Computed values

[r²SCAN] LaS3Sb (space group #19): unit cell volume = 491.4 Å³, number of atoms in the cell = 20
[PBEsol] N2NiO6 (space group #205): volume of the conventional unit cell = 397.5 Å³, number of formula units Z = 4, volume per atom = 11.04 Å³
[rev-vdW-DF2] Mo3Se6TaTe2 (space group #156): volume of the unit cell (Z = 1) = 264.0 Å³, volume per atom = 22.00 Å³
[r²SCAN] Au2Si2U (space group #139): cell volume (Z = 2) = 187.5 Å³
[r²SCAN] ordered Cs2Mo0.5W0.5O2S2 (space group #5): unit cell volume (28 atoms) = 817.7 Å³
[PBE+D3(BJ)] NbS4Sn (space group #164): unit-cell volume (6 atoms) = 121.9 Å³
[PBEsol] K3Ag3Sb2 (space group R-3m): unit-cell volume (hexagonal axes, Z = 3) = 717.0 Å³
[MACE-MPA-0 (machine-learned potential)] B4CdGe (space group #47) (remark: doubtful: it relaxed to a cell whose proportions differ from the given one's by over 8%): unit cell volume (6 atoms) = 68.73 Å³
[PBEsol+D3(BJ)] Cd4SSe3 (space group #215): volume of the conventional unit cell = 212.1 Å³, number of formula units Z = 1
[MS2] LuAg2 (space group I4/mmm): unit-cell volume = 118.0 Å³, number of formula units Z = 2
[r²SCAN] Co8Si3Ge (space group Pm-3m) (remark: doubtful): cell volume = 146.4 Å³, number of atoms in the cell = 12
[SevenNet-l3i5 (machine-learned potential)] BaHf2O6Pb (space group #123): cell volume V (10 atoms) = 146.1 Å³, volume per atom = 14.61 Å³
[PBEsol] Ag6Ba2In (space group #164): unit cell volume (Z = 1) = 213.8 Å³
[MACE-MPA-0 (machine-learned potential)] Co6FeNiPd (space group #8): unit-cell volume (18 atoms) = 210.3 Å³
[r2SCAN+U] Co15Cr(TeO3)8F16 (space group P1): unit cell volume (Z = 1) = 809.6 Å³, volume per atom = 12.65 Å³
[SevenNet-l3i5 (machine-learned potential)] CSi9 (space group I-4m2): unit-cell volume = 365.5 Å³, number of atoms in the cell = 20, volume per atom = 18.28 Å³
[PBEsol] MgPd5Al4 (space group P4/mmm): unit cell volume = 144.2 Å³, number of formula units Z = 1
[PET-OMATPES (a learned potential that was trained on r2SCAN), at its own relaxed structure and not DFT's] cotunnite-type strontium hydride: conventional cell volume (Z = 4) = 178.6 Å³
[r²SCAN] C2Ca3Ni6Pt (space group #166): volume of the conventional unit cell (hexagonal axes) = 482.0 Å³, number of formula units Z = 3, volume per atom = 13.39 Å³
[r2SCAN+rVV10] AcC2Co (space group #76): conventional cell volume = 230.2 Å³, number of atoms in the cell = 16
[r2SCAN+U] Rb3NaPu2O9 (space group P-3m1): unit cell volume (15 atoms) = 240.6 Å³
[r²SCAN] Mg8ZnN6 (space group P-1): conventional cell volume (15 atoms) = 186.9 Å³
[r2SCAN+rVV10] S3SnTl2 (space group #12): unit cell volume = 651.1 Å³, number of atoms in the cell = 24
[PET-OMat-S (machine-learned potential)] AlGe5Ni4Ru2 (space group #139): unit cell volume = 315.3 Å³, number of formula units Z = 2